DFT results

## K$_2$OsBr$_6$ (001) surface (space group #12), slab thickness = 11.9 Å
vdW-DF-C09 results
computed band gap: 0.00 eV

## BaSrMg$_2$ (space group #225)
r²SCAN results
colour CIELAB (L*): 79
colour CIELAB (a*): -3
colour CIELAB (b*): 0.00
colour CIELAB (C*): 3

## Sr3Ga3N5 (space group P-1), electrons
r2SCAN + spin-orbit coupling results
Seebeck coefficient at 300 K (doping 1e+18 per cm³): -307 μV/K
Seebeck coefficient at 300 K (doping 1e+19 per cm³): -131 μV/K
Seebeck coefficient at 300 K (doping 1e+20 per cm³): -35 μV/K

## MgLa$_2$ZrO$_6$ (space group #148)
HSE06 results
onset of strong absorption (10 per μm): 6.639 eV
reflectance at 589 nm: 11.45 %
refractive index at 589 nm: 2.023
extinction coefficient at 589 nm: 0.000
refractive index at 193 nm: 2.732
extinction coefficient at 193 nm: 0.053

## La3YAs4 (space group Cmmm)
MACE-MPA-0 (machine-learned potential) results
volume: 28.5 Å³/atom

## KNaHfF$_6$ (space group #163)
r²SCAN results
field gradient Vzz (F): 2.69 ×10²¹ V/m²
field gradient's asymmetry (F): 0.20

## WTaMo4 (space group Cmmm)
HSE12s results
density of states within about 0.2 eV of the Fermi level: 0.384 states/eV per atom

## Cs$_4$La$_3$PuTe$_8$ (space group #166)
r2SCAN+rVV10 results
nearest neighbours (Pu–Te): 3.19 Å
nearest neighbours (La–Te): 3.24 Å
nearest neighbours (Cs–Te): 3.80 Å

## Mg14SnBi (space group P-6m2)
r2SCAN, with independent particles results
film's extinction coefficient k at 193 nm: 1.60
film's refractive index n at 193 nm: 0.17

## La8CoNi2Ir (space group P2/m)
r²SCAN results
resistivity times mean free path along worst axis: 39.8 ×10⁻¹⁶ Ω m²

## LaYAlSi (space group #38)
r²SCAN results
net moment: 0.14 μB/atom

## Sr$_5$EuMg$_2$Ag$_4$ (space group #139)
HSE06 results
volume: 32.9 Å³/atom

## sulvanite Cu$_3$VS$_4$ (space group #215), missing vanadium atom (Va$_{\mathrm{V}}$)
HSE06 results
remark: further charges may be stable
transition level above valence band (0/-1): 0.75 eV
transition level below conduction band (0/-1): 1.28 eV
transition level above valence band (-1/-2): 1.53 eV
transition level below conduction band (-1/-2): 0.51 eV

## RbAlSi (space group #62), spin polarization neglected
r2SCAN+rVV10 results
computed least direct gap: 0.88 eV

## Ca$_2$AlVO$_5$ (space group #8)
r2SCAN+U results
mean electron mass: 3.70 m_e

## CeZr$_6$O$_{14}$ (space group #25)
r2SCANh, of the electrons alone, at long wavelengths results
birefringence: 0.094
refractive index: 2.241

## HfAu$_2$ (space group #139)
HSE06 results
volume: 18.4 Å³/atom

## diopside (CaMgSi$_2$O$_6$) (space group #15), missing oxygen atom (VO), 8f (0.14, 0.25, 0.68), growth conditions giving the lowest defect formation energy
r2SCAN with HSE06 band edges results
remark: further charges may be stable
formation energy with Fermi level at valence band top (charge +2): -5.94 eV
formation energy with Fermi level at valence band top (charge +1): -1.84 eV
formation energy with Fermi level at valence band top (charge 0): 1.27 eV

## LaYAs$_2$Te$_2$ (space group #26), m/n superlattice, m = 1, n = 1
PET-MAD-S 1.6 (machine-learned potential) results
volume: 27.6 Å³/atom

## Sc$_6$RhTe$_2$ (space group #189)
r²SCAN results
permittivity at 633 nm (ε1): -2.4
permittivity at 633 nm (ε2): 14

## amorphous C56Si44 at 2.299 g/cm³
r2SCAN+rVV10 results
remark: a learned potential made the glass
Young's modulus: 194.321 GPa
mean bond length: 1.877 Å
formation energy: 0.412 eV/atom
pressure: -7.695 GPa

## YAgF$_4$ (space group #123)
r²SCAN results
highest polar longitudinal frequency: 442 cm-1

## SrIr$_6$Si$_4$ (space group #187)
r²SCAN results
absorption of a small sphere in water (400 to 700 nm): 12 μm²/μm³
absorption of a small sphere in water (700 to 1350 nm): 4.7 μm²/μm³

## KNaTl$_2$Cl$_4$ (space group #10)
r2SCAN+rVV10 results
computed least direct gap: 3.79 eV
computed band gap with spin-orbit coupling: 3.17 eV